Within PBEsol+DMFT, the (100) W3VN4 surface (No. 44) (5.7 Å thin film) is found to have an electronic heat capacity coefficient of 21.216 mJ/(mol K²).
Ta5Ru (Cmmm) was studied in PBEsol+DMFT, where its electronic heat capacity coefficient equals 10.800 mJ/(mol K²).
Within PBEsol+DMFT, Ta4VMo (I4/mmm) is found to have an electronic heat capacity coefficient of 20.892 mJ/(mol K²).
Within PBEsol+DMFT, Sn2InNi4Sb (No. 139) is found to have an electronic heat capacity coefficient of 14.896 mJ/(mol K²).
RuCaSi3 (No. 65) was studied in PBEsol+DMFT, where its electronic heat capacity coefficient equals 6.080 mJ/(mol K²).
Within PBEsol+DMFT, Ba2CoAuN (P4/mmm) (at 3 GPa) is found to have an electronic heat capacity coefficient of 15.210 mJ/(mol K²).
VW2 (I4/mmm) (+4.5% shear strain between [001] and [110]) was studied in PBEsol+DMFT, where its electronic heat capacity coefficient equals 3.546 mJ/(mol K²).
Within PBEsol+DMFT, TaTi4Ge5 (No. 123) is found to have an electronic heat capacity coefficient of 17.52 mJ/(mol K²).
Within PBEsol+DMFT, CaCo2As2 (I4/mmm) is found to have an electronic heat capacity coefficient of 28.870 mJ/(mol K²).
Within PBEsol+DMFT, AgNi2Y3 (No. 123) is found to have an electronic heat capacity coefficient of 11.676 mJ/(mol K²).
PdMn6Ni (No. 25) was studied in PBEsol+DMFT, where its electronic heat capacity coefficient equals 59.952 mJ/(mol K²).
Ni3S4 (No. 166) was studied in PBEsol+DMFT, where its electronic heat capacity coefficient equals 7.637 mJ/(mol K²).
Within PBEsol+DMFT, FeCo2 (No. 15) ([010] axis strained uniaxially by +2.4%) is found to have an electronic heat capacity coefficient of 35.91 mJ/(mol K²).
RuPt (I41/amd) was studied in PBEsol+DMFT, where its electronic heat capacity coefficient equals 5.532 mJ/(mol K²).
Ni2ZrSiGe (No. 107) (superlattice with a 1 + 1 repeat) was studied in PBEsol+DMFT, where its electronic heat capacity coefficient equals 6.600 mJ/(mol K²).
Within PBEsol+DMFT, NiGdCdGe2 (No. 22) is found to have an electronic heat capacity coefficient of 3.190 mJ/(mol K²).
Within PBEsol+DMFT, Zn3CoN (P4/mmm) is found to have an electronic heat capacity coefficient of 8.995 mJ/(mol K²).
Within PBEsol+DMFT, In3Ni2 (No. 164) is found to have an electronic heat capacity coefficient of 4.600 mJ/(mol K²).
MgMo2O4 (Fd-3m) (at 3 GPa) was studied in PBEsol+DMFT, where its electronic heat capacity coefficient equals 4.305 mJ/(mol K²).
Within PBEsol+DMFT, Zn2TiSi (No. 123) ((001) in-plane biaxial strain of -1%) is found to have an electronic heat capacity coefficient of 3.188 mJ/(mol K²).
Co4AlNb (No. 216) was studied in PBEsol+DMFT, where its electronic heat capacity coefficient equals 25.386 mJ/(mol K²).
Within PBEsol+DMFT, the (001) Al2CoRu2 surface (No. 139) (21.1 Å thin film) is found to have an electronic heat capacity coefficient of 65.65 mJ/(mol K²).
VSiC2 (No. 31) (lattice fixed to that of WSiC2) was studied in PBEsol+DMFT, where its electronic heat capacity coefficient equals 10.696 mJ/(mol K²).
Within PBEsol+DMFT, Co2B (I4/mcm) is found to have an electronic heat capacity coefficient of 32.40 mJ/(mol K²). As measured, it has a Sommerfeld coefficient of 13.401 mJ/(mol K²).